Calculated properties

Task: estimate the r2SCAN+rVV10 result for tetragonal RbPb₂Br₅ (I4/mcm).
Answer: magnetic moment per formula unit 0.00 μB

Q: What does r²SCAN give for monoclinic Sr₁₃Bi₆O₄ (Cm)?
A: The magnetic moment per formula unit is 0.00 μB.